Computed values

Q: What does r²SCAN give for Co12Ni17 (space group I-43m)?
A: The mean Bader atomic volume of cobalt is 10.4 Å^3 and the mean Bader atomic volume of nickel is 11.1 Å^3.